DFT results

r2SCAN+rVV10, Reuss's bound at 300 K run on VTe4 [P4/mcc, No. 124] finished: Reuss-averaged bulk modulus B_R at room temperature (r2SCAN+vdW) = 33.6 GPa